RhNiMg4 [Cmmm]
functional: DFT (LDA)
volume of the conventional unit cell (Z = 2): 194.0 Å³

InAs [Cmc21]
functional: GFN1-xTB (tight binding)
unit cell volume (8 atoms): 224.8 Å³

SnGeO2 [Pc]
functional: BEEF-vdW
cell volume: 164.7 Å³
number of formula units Z: 2
volume per atom: 20.58 Å³

ordered Sc0.25Ga0.5Al0.25N [Ama2]
functional: DFT (r2SCAN)
cell volume V (32 atoms): 380.9 Å³